First-principles data

When CaAu2Zn2 (P4/nmm, no. 129) is calculated with r2SCAN meta-GGA, the Ca 3d partial density of states at the Fermi level per eV per Ca atom is 0.45, the Au 5d partial density of states at the Fermi level per eV per Au atom is 0.058 and the Zn 3d partial density of states at the Fermi level per eV per Zn atom is 0.005.

When TlPrMo2O8 (Pbcn, no. 60) is calculated with r2SCAN meta-GGA, the electron density-of-states effective mass is 1.8 m_e, the effective density of states for electrons at T = 300 K is 6.2e+19 cm^-3, the ΔE to next CB is 0.00 eV, the hole mass is 4.2 m_e, the hole DOS effective mass is 7.0 m_e and the effective density of states in the valence band at 300 K is 4.6e+20 cm^-3.

We ran HSE06 with spin–orbit coupling on holes in Ba2BN2F (Pnma) and found that its max. power factor/τ (Seebeck magnitude ≥ 100 μV/K, T = 300 K) is 8.7 ×10¹⁰ W/(m K² s).

We ran r2SCAN+rVV10 on Sr3Te4 (C2/m, no. 12) and found that its V/N is 38 Å^3/atom.

We ran r2SCAN meta-GGA on Na2P2S6 (P2_1/m, no. 11) and found that its energy above the ground-state hull is 0.0 meV atom⁻¹, its atomization energy per atom is 3.36 eV/atom and its density ρ is 2.07 g/cm^3.

We ran r2SCAN+rVV10 on Y3In3TiTe8 (R-3m, no. 166) and found that its DOS at the Fermi level (SOC included) is 0.13 per eV per atom.

When positive charge carriers (holes) in CuTaO3 (R-3, no. 148) is calculated with HSE06 with spin–orbit coupling (remark: The holes are so heavy that they may hop rather than move in bands, which the calculation assumes), the Seebeck coefficient at 600 K and a carrier concentration of 1e+18 cm⁻³ is 893 uV/K, the Seebeck coefficient at 600 K and a carrier concentration of 1e+19 cm⁻³ is 695 uV/K, the Seebeck coefficient at 600 K and a carrier concentration of 1e+20 cm⁻³ is 496 uV/K and the Seebeck coefficient at 600 K and a carrier concentration of 1e+21 cm⁻³ is 298 uV/K.

When monolayer WS2 on Au(110) is calculated with r2SCAN+rVV10, the work per unit area to rigidly separate the interface is 0.687 J m⁻², the vertical distance between the monolayer and the surface is 2.53 Å, the work function Φ of the contact is 5.01 eV and the vacuum level shift on adding the 2D layer is -0.541 eV.